Computed values

According to r2SCAN+rVV10, GeSiC2 (R3m) has a conventional cell volume (hexagonal axes, 12 atoms) of 138.7 Å³.